| crystal | symmetry | method | average volume per atom [Å³ per atom] |
|---|---|---|---|
| LaPt2Ge2 | I4/mmm | HSE12 | 20 |
| trigonal Ga₃InO₆ | P-3m1 | r2SCAN meta-GGA | 11 |